Computed values

With r2SCAN meta-GGA, we obtain for RhIr2Al3 (#123) a resistivity × MFP, worst axis of 24.8 ×10⁻¹⁶ Ω m².
With r²SCAN+rVV10, we obtain for Ba6S5 (#12) a resistivity × MFP, worst axis of 62.4 ×10⁻¹⁶ Ω m² and a spin polarization P of the electric current of -1 %.
With r2SCAN meta-GGA, we obtain for Zr2TiGa2 (#71) a resistivity × MFP, worst axis of 55.4 ×10⁻¹⁶ Ω m².
With r2SCAN meta-GGA, we obtain for La3Cu2Zn9 (#71) a resistivity × MFP, worst axis of 26.7 ×10⁻¹⁶ Ω m².